When La3Pt2Au3 [Cmcm] is calculated with r2SCAN, the energy above the convex hull is 15 meV/atom, the cohesive energy is 5.20 eV/atom, the DOS at EF is 0.49 per eV per atom, the band value of the electronic specific heat coefficient is 9.20 mJ/(mol K²), the mass per unit volume is 12 g/cm^3 and the E_form (SOC) is -1.011 eV/atom.
When Ir8Fe3 [C2/m] is calculated with PBEsol+DMFT, the Sommerfeld coefficient γ is 54.23 mJ/(mol K²).
We ran r2SCAN on U3CrSb5 [P63/mcm] and found that its energy above the convex hull is 0.0 meV/atom, its cohesive energy is 4.19 eV/atom, its DOS at EF is 0.70 per eV per atom, its band value of the electronic specific heat coefficient is 14.94 mJ/(mol K²), its mass per unit volume is 9.92 g/cm^3 and its E_form (SOC) is -0.563 eV/atom.
We ran PBEsol+DMFT on Au3Nb [P63/mmc] and found that its Sommerfeld coefficient γ is 12.080 mJ/(mol K²).
We ran r2SCAN on GaIn3Pd6 [P21/m] and found that its energy above the convex hull is 50 meV/atom, its cohesive energy is 4.02 eV/atom, its DOS at EF is 0.36 per eV per atom, its band value of the electronic specific heat coefficient is 8.5 mJ/(mol K²) and its mass per unit volume is 10.69 g/cm^3.
We ran PBEsol+DMFT on BaRuPF [P4/nmm] (+2% uniaxial strain along [100], other dimensions held) and found that its Sommerfeld coefficient γ is 3.948 mJ/(mol K²).
We ran PBEsol+DMFT on InPd3AuNi [P-6m2] and found that its Sommerfeld coefficient γ is 8.808 mJ/(mol K²).
We ran r2SCAN on Sr3Pt4Si4 [Immm] and found that its energy above the convex hull is 81 meV/atom, its cohesive energy is 5.22 eV/atom, its DOS at EF is 0.40 per eV per atom, its band value of the electronic specific heat coefficient is 10.3 mJ/(mol K²), its mass per unit volume is 8.42 g/cm^3 and its E_form (SOC) is -0.952 eV/atom.
We ran r²SCAN+rVV10 on Pu4C2Br5 [C2/m] and found that its energy above the convex hull is 0.0 meV/atom, its cohesive energy is 4.82 eV/atom, its DOS at EF is 0.43 per eV per atom, its band value of the electronic specific heat coefficient is 11.1 mJ/(mol K²), its mass per unit volume is 8.53 g/cm^3 and its E_form (SOC) is -1.370 eV/atom.
We ran r2SCAN on Ag2BeSiS4 [I-4] and found that its Cv(50 K) is 51.2 J/(mol K), its Cv(100 K) is 93.6 J/(mol K), its Cv(200 K) is 145.6 J/(mol K), its Cv(298 K) is 169.6 J/(mol K), its Cv(600 K) is 191.2 J/(mol K) and its Cv(1000 K) is 196.0 J/(mol K).
When Na2Ge(OH)6 [P-3] is calculated with a learned potential, harmonic, at constant volume, without any electrons' part, on a structure that the potential relaxed and DFT didn't, the harmonic heat capacity at 298 K by a learned potential is 213 J/(mol K).
We ran PBEsol+DMFT on C8H5NiS5 [P21] (at 3 GPa) and found that its Sommerfeld coefficient γ is 14.31 mJ/(mol K²).
We ran r2SCAN on SnGa2In [Cmcm] and found that its energy above the convex hull is 113 meV/atom, its cohesive energy is 2.72 eV/atom, its DOS at EF is 0.40 per eV per atom, its band value of the electronic specific heat coefficient is 3.76 mJ/(mol K²), its mass per unit volume is 6.73 g/cm^3 and its E_form (SOC) is 0.114 eV/atom.
When C8H10Mn3N8O10 [P21/c] is calculated with r²SCAN+rVV10, the Cv(50 K) is 86 J/(mol K), the Cv(100 K) is 214 J/(mol K), the Cv(200 K) is 374 J/(mol K), the Cv(298 K) is 484 J/(mol K), the Cv(600 K) is 690 J/(mol K) and the Cv(1000 K) is 811 J/(mol K).
When Ti2FeGe2 [P4/mbm] is calculated with PBEsol+DMFT, the Sommerfeld coefficient γ is 19.175 mJ/(mol K²).
When Al7Mg12Sr2 [P-3] is calculated with r2SCAN, the energy above the convex hull is 97 meV/atom, the cohesive energy is 2.37 eV/atom, the DOS at EF is 0.36 per eV per atom, the band value of the electronic specific heat coefficient is 18.1 mJ/(mol K²) and the mass per unit volume is 2.30 g/cm^3.